{"compound": "tetragonal InRhSc4", "space_group": "P4/mmm", "system": "keeping the Hf4RhIn lattice", "method": "MACE-MPA-0 (machine-learned potential)", "lowest Γ-point phonon frequency excluding acoustic modes (imaginary reported as negative) [cm-1]": 70.54}
{"compound": "a-Al0.8Sm0.2O1.09N0.27 on a gallium nitride substrate", "method": "r²SCAN with hybrid band edges", "remark": "a learned potential made the glass; 4f levels left out", "hole injection barrier [eV]": 0.387}
{"compound": "rhombohedral Ti2CN", "space_group": "R-3m", "method": "Meep, on r²SCAN", "extinction ratio of the wire-grid polarizer at 193 nm [dB]": 24.9, "optical transmittance of the wire grid at a wavelength of 193 nm [%]": 30}
{"compound": "trigonal Nb2HgTe4", "space_group": "P3m1", "method": "r²SCAN+rVV10", "magnitude of the Nb spin magnetic moment with spin-orbit coupling [Bohr magnetons]": 0.57}
{"compound": "tetragonal K2TeBr4I2", "space_group": "I4/mmm", "method": "LDA", "average volume per atom [A^3/atom]": 34}
{"compound": "orthorhombic CuMgSr", "space_group": "Immm", "method": "r2SCAN", "Sr 4d contribution to N(EF) in states per eV per Sr atom": 0.72, "Cu 3d contribution to N(EF) in states per eV per Cu atom": 0.058}
{"compound": "monoclinic VTi5C3N3", "space_group": "Pm", "system": "Cl incorporated on the N sublattice (Cl_N) (next to 5 Ti and 1 V), substituted fraction x = 1/6", "method": "mBEEF", "electronic density of states near the Fermi level (within about 0.4 eV) [states/eV per atom]": 0.352}
{"compound": "Na2Ti3Cl8", "space_group": "C2/m", "method": "r²SCAN+U", "average phonon frequency of the Na atoms [cm-1]": 139, "average phonon frequency of the Ti atoms [cm-1]": 190, "average phonon frequency of the Cl atoms [cm-1]": 168}
{"compound": "hexagonal Ti2HfC2", "space_group": "P63/mmc", "method": "rSCAN", "remark": "doubtful: it includes the strain energy of another functional's geometry", "formation enthalpy [eV per atom]": -0.9}
{"compound": "orthorhombic ordered Sn0.2Ge0.8Te", "space_group": "Immm", "method": "r²SCAN+rVV10", "λ_dip (reflectance) [nm]": 550, "R_min at the reflectivity dip [%]": 77}
{"compound": "La2Co2SnSi", "space_group": "P4mm", "method": "r2SCAN", "Sn 5s electron count per atom (filled states)": 1.3, "occupied Sn 5s band center relative to the Fermi level [eV]": -7.69, "Sn 5p electron count per atom (filled states)": 3.0, "occupied Sn 5p band center relative to the Fermi level [eV]": -2.44, "Si 3p electron count per atom (filled states)": 3.1, "occupied Si 3p band center relative to the Fermi level [eV]": -2.65}
{"compound": "Li4IrCu", "space_group": "I422", "method": "rev-vdW-DF2", "formation enthalpy [eV per atom]": 0.0}
{"compound": "hexagonal VY2B6", "space_group": "P6/mmm", "method": "r2SCAN", "real part ε1 of the complex permittivity for 633 nm light": 5.7, "imaginary part of the dielectric constant at a wavelength of 633 nm": 17}
{"compound": "Y3Ni4Ga2", "space_group": "C2/m", "method": "r2SCAN", "mean net atomic charge of Y from Bader analysis [e]": 1.58, "mean net atomic charge of Ni from Bader analysis [e]": -0.97, "mean net atomic charge of Ga from Bader analysis [e]": -0.42}
{"compound": "hexagonal Co12Sc2As7", "space_group": "P-6", "method": "r2SCAN", "K0 [GPa]": 175}
{"compound": "trigonal Bi2TeSeCl2", "space_group": "P3m1", "method": "r²SCAN+rVV10 shifted to the HSE06 gap", "computed absorption onset energy minus bandgap [eV]": 0.25, "photon energy at which the direct absorption coefficient reaches 10 μm⁻¹ [eV]": 2.79, "α_direct at λ = 589 nm [per μm]": 1.1, "ideal PCE at 0.5 μm absorber thickness (direct transitions only) [%]": 20.9}
{"compound": "Ti3VGe2C2", "space_group": "P3m1", "method": "r2SCAN", "electric field gradient Vzz at V [×10²¹ V/m²]": -0.37, "ηQ(V)": 0.00, "size of the V NMR quadrupolar coupling CQ [MHz]": 0.471, "max. NQR freq. (V) [MHz]": 0.101}
{"compound": "tetragonal GaMgBa", "space_group": "P4/nmm", "system": "keeping the BaMgSi lattice", "method": "PBEsol", "ρ0λ along c [10⁻¹⁶ Ω m²]": 63.26}
{"compound": "tetragonal Sn4Pt3IrBa2", "space_group": "P-4m2", "method": "r2SCAN", "Sn 5s electron count per atom (filled states)": 1.5, "occupied Sn 5s band center relative to the Fermi level [eV]": -7.61, "Sn 5p electron count per atom (filled states)": 2.9, "occupied Sn 5p band center relative to the Fermi level [eV]": -3.21}
{"compound": "hexagonal CdK6O4", "space_group": "P63mc", "method": "r2SCAN", "Pugh's ratio B/G": 2.25, "longitudinal wave speed cL [km/s]": 4.41, "transverse acoustic velocity [km/s]": 2.33, "mean acoustic wave velocity [km/s]": 2.61, "θD [K]": 288, "theoretical minimum κL [W/m·K]": 0.70}
{"compound": "orthorhombic In3BP4", "space_group": "Amm2", "method": "GFN1-xTB (tight binding)", "lowest Γ-point phonon frequency excluding acoustic modes (imaginary reported as negative) [cm-1]": -102.1}
{"compound": "tetragonal VKF2Cl2", "space_group": "P4/mmm", "method": "r2SCAN", "remark": "without LO-TO splitting", "ω_max(Γ) [cm-1]": 480}
{"compound": "rhombohedral TmTlSe2", "space_group": "R-3m", "system": "(10-14) surface plane, Se-terminated, with TlTm beneath, from the bulk band edges", "method": "r²SCAN+rVV10", "remark": "4f levels left out", "valence band maximum below the vacuum level [eV]": 4.2}
{"compound": "trigonal VSnSbO6", "space_group": "P-31c", "method": "r²SCAN+U", "11 component of the elastic stiffness tensor in Voigt notation [GPa]": 351, "12 component of the elastic stiffness tensor in Voigt notation [GPa]": 163, "13 component of the elastic stiffness tensor in Voigt notation [GPa]": 147, "33 component of the elastic stiffness tensor in Voigt notation [GPa]": 262, "44 component of the elastic stiffness tensor in Voigt notation [GPa]": 130, "15 component of the elastic stiffness tensor in Voigt notation [GPa]": 3.2}
{"compound": "Cu3(TeO3)2Cl2", "space_group": "C2/m", "method": "r²SCAN+U+rVV10", "largest local spin moment inside an integration sphere [Bohr magnetons]": 0.70}
{"compound": "SnO2", "space_group": "C2/m", "method": "PBEsol", "θD from the mean sound velocity [K]": 402.0, "measured": "SnO2 (P42/mnm): Debye temperature = 570 K"}
{"compound": "MnCu2", "space_group": "Cmcm", "method": "r2SCAN", "remark": "doubtful", "a-axis lattice constant [angstrom]": 8.074, "⟨dNN⟩ (Mn site, 12-fold coordination) [angstrom]": 2.643}
{"compound": "Sc4Ni3Ga16", "space_group": "P4/mmm", "method": "r2SCAN", "bare intraband plasma frequency ħω_p [eV]": 3.53, "unscreened plasma energy (minimum over polarisation directions) [eV]": 2.48, "lowest plasmon energy [eV]": 14.85, "solar energy absorption of an opaque layer [%]": 38, "luminous transmittance T_lum for a 10 nm thin film [%]": 14, "spectral width of the indefinite-permittivity range [eV]": 0.00}
{"compound": "tetragonal AgPdSc2", "space_group": "P4/mmm", "system": "(100) surface plane, terminated by half a plane of Sc, with PdAg beneath", "method": "r2SCAN", "outward displacement of the outermost Sc atoms relative to the slab centre [angstrom]": -0.24}
{"compound": "tetragonal Sn3Ni12V", "space_group": "P4/mmm", "method": "r2SCAN", "remark": "metallic, and in good metals electrons carry most of the heat", "Pugh's ratio B/G": 2.13, "longitudinal wave speed cL [km/s]": 5.81, "transverse acoustic velocity [km/s]": 3.12, "mean acoustic wave velocity [km/s]": 3.48, "θD [K]": 452, "theoretical minimum κL [W/m·K]": 1.3}
{"compound": "Rb2MnCrS4", "space_group": "Fddd", "system": "at 300 K", "method": "r²SCAN+rVV10", "median free path ℓ of the phonons that carry heat [nm]": 4.6, "median group velocity vg of the heat carriers [km/s]": 1.8, "τ_median of heat-conducting phonons [ps]": 2.3}
{"compound": "tetragonal Bi2Eu2Ca2O", "space_group": "I4/mmm", "method": "r²SCAN+rVV10", "total magnetic moment per atom [μB per atom]": 0.0}